Simulation summary

We ran DFT (r2SCAN) on Lu2NS (space group P63/mmc) and found that its reflectance at a wavelength of 450 nm is 27 %, its reflectance at a wavelength of 550 nm is 31 %, its reflectance at a wavelength of 633 nm is 35 % and its reflectance at a wavelength of 650 nm is 36 %.
When Pt7SnGe2 (space group I4/mmm) is calculated with DFT (r2SCAN), the reflectance at a wavelength of 450 nm is 57 %, the reflectance at a wavelength of 550 nm is 59 %, the reflectance at a wavelength of 633 nm is 58 % and the reflectance at a wavelength of 650 nm is 59 %.
When La4As3 (space group I-43d) is calculated with r²SCAN+rVV10, the reflectance at a wavelength of 450 nm is 33 %, the reflectance at a wavelength of 550 nm is 27 %, the reflectance at a wavelength of 633 nm is 32 % and the reflectance at a wavelength of 650 nm is 33 %.
We ran DFT (r2SCAN) on RhPtBi2 (space group Pm) and found that its reflectance at a wavelength of 450 nm is 62 %, its reflectance at a wavelength of 550 nm is 63 %, its reflectance at a wavelength of 633 nm is 65 % and its reflectance at a wavelength of 650 nm is 65 %.
We ran DFT (r2SCAN) on PdPt2As (space group Cmcm) and found that its reflectance at a wavelength of 450 nm is 52 %, its reflectance at a wavelength of 550 nm is 54 %, its reflectance at a wavelength of 633 nm is 58 % and its reflectance at a wavelength of 650 nm is 58 %.
When Pd14InSb (space group P4/mmm) is calculated with DFT (r2SCAN), the reflectance at a wavelength of 450 nm is 58 %, the reflectance at a wavelength of 550 nm is 61 %, the reflectance at a wavelength of 633 nm is 67 % and the reflectance at a wavelength of 650 nm is 67 %.
When Au2NbAl (space group P4/mmm) is calculated with DFT (r2SCAN), the reflectance at a wavelength of 450 nm is 57 %, the reflectance at a wavelength of 550 nm is 50 %, the reflectance at a wavelength of 633 nm is 48 % and the reflectance at a wavelength of 650 nm is 47 %.
We ran DFT (r2SCAN) on Sc2Rh4ZnIn (space group R-3m) and found that its reflectance at a wavelength of 450 nm is 45 %, its reflectance at a wavelength of 550 nm is 41 %, its reflectance at a wavelength of 633 nm is 58 % and its reflectance at a wavelength of 650 nm is 60 %.
We ran DFT (r2SCAN) on Ba2Pd4Zn3In (space group P-4m2) and found that its reflectance at a wavelength of 450 nm is 49 %, its reflectance at a wavelength of 550 nm is 61 %, its reflectance at a wavelength of 633 nm is 64 % and its reflectance at a wavelength of 650 nm is 64 %.
We ran DFT (r2SCAN) on GaSn (space group Pmmn) and found that its reflectance at a wavelength of 450 nm is 84 %, its reflectance at a wavelength of 550 nm is 81 %, its reflectance at a wavelength of 633 nm is 83 % and its reflectance at a wavelength of 650 nm is 83 %.
We ran DFT (r2SCAN) on Sc5SeS5 (space group C2/m) and found that its reflectance at a wavelength of 450 nm is 15 %, its reflectance at a wavelength of 550 nm is 6 %, its reflectance at a wavelength of 633 nm is 15 % and its reflectance at a wavelength of 650 nm is 20 %.
We ran DFT (r2SCAN) on Zr3GeCN (space group P-3m1) and found that its reflectance at a wavelength of 450 nm is 52 %, its reflectance at a wavelength of 550 nm is 57 %, its reflectance at a wavelength of 633 nm is 59 % and its reflectance at a wavelength of 650 nm is 59 %.